compound; space group; system; theory; result
Rh₁₄FeNb; P4/mmm; -; DFT-r2SCAN; "Nb 4d projected DOS at the Fermi level (states/eV per Nb atom) 0.43; Fe 3d projected DOS at the Fermi level (states/eV per Fe atom) 0.52; Rh 4d projected DOS at the Fermi level (states/eV per Rh atom) 1.10"
P21/c HfO2(111) on R-3m LaCuO2(01-12); -; -; r²SCAN+rVV10; "work of separation 1.47 J/m2; shortest nearest-neighbour distance across the interface 2.06 Å; dipole potential step across the interface 1.68 eV"
silver subfluoride (Ag2F); P-3m1; -; linear response in PBEsol; electron-phonon coupling constant λ 0.26
HfTiMoPt; F-43m; -; DFT-r2SCAN; "L* 79; a* 5; color parameter b* -7; metric chroma C*ab 9"
LaCsSTe (112̄0) surface; R3m; 8.9 Å film; HISS; calculated Eg (direct) 2.969 eV
LaAgSbF; P4/nmm; -; DFT-r2SCAN; cell volume per atom 21.4 A^3/atom
Zn₂AgLiF₈; Cmmm; -; DFT-r2SCAN; "electron effective mass me* along the a direction 2.9 mₑ; electron effective mass along the c axis 3.4 mₑ"
AlZnCo₂Cu₂Ti₂; P4̄m2; -; r²SCAN+rVV10; electronic DOS in a window of about ±0.2 eV centered on the Fermi energy 0.861 states/eV per atom
LaScO₃/Na₀.₅K₀.₅NbO₃ interface, pseudomorphic on NdScO₃(001); -; -; a dielectric-dependent hybrid + spin-orbit coupling; "valence band lineup (LaScO3 measured from Na0.5K0.5NbO3) -0.191 eV; calculated band gap Eg of LaScO₃ 6.184 eV; calculated band gap Eg of Na0.5K0.5NbO3 2.911 eV"
SrCs₆Br₈; R3̄; -; DFT-HSE06; "calculated minimum direct band gap 5.42 eV; calculated band gap with SOC 5.20 eV; calculated minimum direct band gap with spin-orbit coupling 5.24 eV"
Zn₂Ni₆Ge; P6̄2m; -; DFT-r2SCAN; "reflectance at 450 nm 48 %; reflectance at 550 nm 54 %; reflectance at 633 nm 58 %; reflectance at 650 nm 59 %"
Zn₃AuZr; P2₁/m; -; DFT-r2SCAN; "plasma frequency ωp 3.40 eV; root-mean-square Fermi velocity 4.73 ×10⁵ m/s; figure of merit ρ0λ 21.6 ×10⁻¹⁶ Ω m²; smallest intraband plasma frequency 2.71 eV; maximum plasma frequency 4.32 eV; resistivity–mean free path product along the best axis 13.2 ×10⁻¹⁶ Ω m²"
Fe₂YO₄; P1̄; -; DFT-HSE06; calculated minimum direct band gap 1.85 eV
RhV₃; Cmcm; -; DFT-r2SCAN; ΔHf -0.30 eV atom⁻¹
SnZnCu₂O₄; P1̄; P-1 order; SevenNet-0 (machine-learned potential); bulk modulus B 120 GPa
ordered W₀.₅Mo₀.₅; Cmmm; -; DFT-r2SCAN; energy of the highest-frequency phonon mode 33 meV